DFT-r2SCAN gives Sr2PtGa2 [C2/m] an interband ε2 (0.5 eV) of 71, an interband ε2 (0.75 eV) of 45, an interband ε2 (1 eV) of 29, an interband ε2 (1.25 eV) of 21, an interband ε2 (1.5 eV) of 15 and an interband ε2 (2 eV) of 13.
DFT-r2SCAN predicts that PdSiF6 [R-3] (at 300 K) has a median free path (heat carriers) of 49 nm, a median speed (heat carriers) of 3.5 km/s and a median lifetime (heat carriers) of 14 ps.
DFT-r2SCAN predicts that CuSn [Pnma] has an interband ε2 (0.5 eV) of 101, an interband ε2 (0.75 eV) of 60, an interband ε2 (1 eV) of 48, an interband ε2 (1.25 eV) of 44, an interband ε2 (1.5 eV) of 34 and an interband ε2 (2 eV) of 29.
r²SCAN+U predicts that NaMn2Mo2O10H3 [C2/m] has a nearest neighbours (O–H) of 0.98 Å, a nearest neighbours (Mo–O) of 1.74 Å, a nearest neighbours (Mn–O) of 2.16 Å and a nearest neighbours (Na–O) of 2.49 Å.
r²SCAN with HSE06 band edges predicts that a missing arsenic atom (v_As) in Be2SnSiAs4 [I-4] has a zero phonon line (electron capture at charge +1) of 0.94 eV, a relaxation energy (electron capture at charge +1) of 0.21 eV, a mean phonon energy (electron capture at charge +1) of 28 meV, a lower bound on the Huang Rhys factor (electron capture at charge +1) of 7.5, a classical barrier to nonradiative capture (electron capture at charge +1) of 0.64 eV and an emission peak if radiative (electron capture at charge +1) of 0.73 eV.
DFT-r2SCAN gives Th2PuN5 [C2/c] a sizes of spin moments (with spin-orbit coupling, Pu) of 1.05 μB.
MACE-MPA-0 (machine-learned potential) predicts that Zr4In2BO [P-3m1] has an elastic constant C44 of 58.82 GPa, a Poisson's ratio (Hill average) of 0.334, a longitudinal speed of sound in a polycrystal of 5.029 km/s, a transverse speed of sound in a polycrystal of 2.508 km/s and an elastic Debye temperature of 317.2 K.
DFT-r2SCAN gives CaCu(CO3)2 [P-1] a mean electron effective mass of 19.00 electron masses.
DFT-HSE06 predicts that Sc3CoNi2 [P4/mmm] (remark: doubtful) has a lowest optical phonon at the zone centre (negative if imaginary) of 112.5 cm⁻¹.
DFT-r2SCAN gives alpha′-Ga2S3 [Cc] a lattice thermal conductivity along a at 300 K by the Boltzmann equation in r2SCAN of 7.95 W/(m K), a lattice thermal conductivity along b at 300 K by the Boltzmann equation in r2SCAN of 6.38 W/(m K), a lattice thermal conductivity along c at 300 K by the Boltzmann equation in r2SCAN of 10.74 W/(m K), a free path beyond which half of the heat is carried at 300 K by the Boltzmann equation in r2SCAN of 99.9 nm, a mean lattice thermal conductivity with one isotope of each element at 300 K by the Boltzmann equation in r2SCAN of 8.04 W/(m K) and a share of the heat-carrying phonons' scattering that is by four-phonon collisions at 300 K by the Boltzmann equation in r2SCAN of 11.0 %.
r²SCAN+rVV10 and r²SCAN predicts that GaSiAsTe [P3m1] has a largest shear thickness coupling k2 of 0.7 %, a largest clamped film e31f of 0.15 C/m² and a largest harvesting figure of 0.2 GPa.
DFT-r2SCAN predicts that CaNiAl4 [Cmcm] has a unscreened plasma energy of free electrons of 5.24 eV, a least unscreened plasma energy over polarisations of 3.94 eV, a lowest plasmon of 14.86 eV, a plasmonic quality −ε1/ε2 at 633 nm of 0.24, a sunlight absorbed by an opaque piece of 35 % and a daylight through a 10 nm film of 21 %.